When Mo₂ZrSe₈ [#164] is calculated with DFT-LDA (remark: doubtful: the gap is so narrow that the bands may be inverted), the orientationally averaged effective hole mass (harmonic average) is 0.463 mₑ. We ran r²SCAN + spin-orbit coupling on free carriers (electrons) in HgAsP [#160] (remark: The undoped crystal's own electrons and holes change the coefficient by 10 μV/K or more up to 10¹⁸ per cm³ at 600 K and up to 10¹⁹ at 900 K, and the second set's often at heavier doping and lower temperature too. Those values hang on the gap, and on giving electrons and holes the same relaxation time. r2SCAN usually makes a gap too narrow. HSE06 gives these bands a gap of 0.70 eV) and found that its maximum S²σ/τ at 300 K is 20 ×10¹⁰ W/(m K² s), its maximum S²σ/τ at 600 K is 64 ×10¹⁰ W/(m K² s) and its maximum S²σ/τ at 900 K is 110 ×10¹⁰ W/(m K² s). When Sn₂ZnK₂Se₆ [#130] is calculated with vdW-DF-cx, the computed band gap is 1.41 eV. In the lab, Sn2ZnK2Se6 (tetragonal) shows a band gap of 1.71 eV. We ran r²SCAN with HSE06 band edges on F(O) in tetragonal zircon bismuth orthovanadate (in the growth that favours it most) (remark: further charges may be stable) and found that its E_f(q = +1, EF = E_VBM) is -1.86 eV, its E_f(q = 0, EF = E_VBM) is 0.90 eV and its E_f(q = -1, EF = E_VBM) is 5.48 eV. We ran DFT (r2SCAN) on NdS₂ (neodymium disulfide) [#129] and found that its unscreened intraband plasma energy is 5.08 eV, its lowest of the three principal unscreened plasma energies is 0.23 eV, its ħω of the lowest plasmon is 2.39 eV, its width of the transparency window above the plasmon is 0.00 eV and its solar absorptance of an opaque sample is 49 %. We ran DFT (r2SCAN) on Y2Pd3Au3 [R32] (remark: elastically unstable) and found that its elastic constant C11 is 108 GPa, its elastic constant C12 is 144 GPa, its elastic constant C13 is 109 GPa, its elastic constant C33 is 127 GPa, its elastic constant C44 is 35.6 GPa and its elastic constant C14 is 39.8 GPa. When WTiGe [#107] is calculated with DFT (r2SCAN), the 300 K lattice-scattering resistivity in the basal plane is 59.02 μΩ-cm, the 300 K lattice-scattering resistivity along c is 36.50 μΩ-cm, the electron-phonon coupling strength λ is 0.475 and the electron MFP at 300 K is 4.574 nm. We ran r²SCAN+U shifted to the HSE06 gap on CoP2O7 [P21] and found that its RI at 589 nm is 2.60. When Ag₄Cu [#139] is calculated with DFT (r2SCAN) (remark: metallic, and in good metals electrons carry most of the heat), the Pugh's ratio B/G is 3.40, the vl is 3.90 km/s, the S-wave velocity VS is 1.79 km/s, the Debye velocity is 2.02 km/s, the Debye temperature is 238 K and the minimum lattice thermal conductivity κ_min is 0.65 W/m·K. When RuZr₄ [#166] (on the lattice of Ti4Ru) is calculated with PBEsol+SOC, the electronic density of states near the Fermi level (within about 0.2 eV) is 0.689 states/eV per atom. When VTa₂NbC₂ [#6] is calculated with r²SCAN+SOC, the ΔEf is -0.64 eV per atom. We ran r²SCAN+rVV10 on NpInCsCl₆ [#149] and found that its nearest-neighbour Np–Cl distance is 2.61 angstrom, its nearest-neighbour In–Cl distance is 3.11 angstrom and its nearest-neighbour Cs–Cl distance is 3.43 angstrom. When Sr2AlO4 [I4/mmm] is calculated with DFT (r2SCAN), the per-axis rms displacement of Sr atoms from equilibrium at 0 K is 0.039 angstrom, the per-axis rms displacement of Al atoms from equilibrium at 0 K is 0.045 angstrom and the per-axis rms displacement of O atoms from equilibrium at 0 K is 0.058 angstrom. When L12 Ni3Pt [Pm-3m] is calculated with DFT (r2SCAN), the ΔEf is -0.09 eV per atom. When Lu₂Se [#194] is calculated with DFT (PBEsol), the ΔEf is -1.03 eV per atom. We ran DFT (r2SCAN) on Ba 3d core electrons in BaTiO₃ (barium titanium oxide) [#38] (reference: barium, in space group 229) and found that its binding energy relative to the valence band maximum is 777.27 eV, its core-level shift is -3.23 eV, its core-level binding energy shift due to initial-state effects is -4.99 eV and its relaxation contribution to the binding energy shift is 1.75 eV. When BeSiO₃ [#72] is calculated with DFT (r2SCAN), the splitting of the top two valence bands is 0.52 eV. We ran r²SCAN+U on V₅MgO₁₂ [#1] and found that its Vzz(Mg) is -0.87 ×10²¹ V/m², its quadrupole asymmetry parameter for magnesium is 0.74, its unsigned quadrupole coupling constant (QCC) of Mg is 4.17 MHz and its frequency of the uppermost Mg NQR line is 1.15 MHz. When Al(Pb) in PbS₂ (lead(IV) sulfide) [#205] (1 in 16) is calculated with MS2 (remark: doubtful: it includes the strain energy of another functional's geometry), the ΔE_sub is -0.34 eV. When TaAlCa₂O₆ [#87] is calculated with DFT (r2SCAN), the nearest-neighbour Al–O distance is 1.89 angstrom, the nearest-neighbour Ta–O distance is 1.97 angstrom and the nearest-neighbour Ca–O distance is 2.44 angstrom. We ran SevenNet-l3i5 (machine-learned potential) on PtIrZn₆ [#123] and found that its lowest optical phonon frequency at Γ (imaginary shown as negative) is 57.82 1/cm. When amorphous As39Ge6Te55 is calculated with r²SCAN+rVV10 (remark: a learned potential made the glass), the constant-volume specific heat (harmonic approximation, 500 K) is 0.237 J/(g K) and the constant-volume specific heat (harmonic approximation, 600 K) is 0.238 J/(g K). When K2NaAlH6 [Fm-3m] is calculated with r²SCAN shifted to the HSE06 gap, the refractive index n (λ → ∞) is 1.73, the optical dielectric constant is 2.98, the RI at 589 nm is 1.76, the V-number is 27, the direct absorption onset at α = 1 μm⁻¹ is 5.20 eV and the computed absorption edge offset above Eg is 1.71 eV. When a film of Bi (0001) on W5Si3-type W₅Si₃ (101) is calculated with r²SCAN+rVV10, the interfacial work of separation is 1.38 J/m^2, the work of adhesion Wad (at most 2γ_metal) is 0.62 J/m^2, the equilibrium contact angle is 0 degrees and the film–substrate separation is 2.15 angstrom.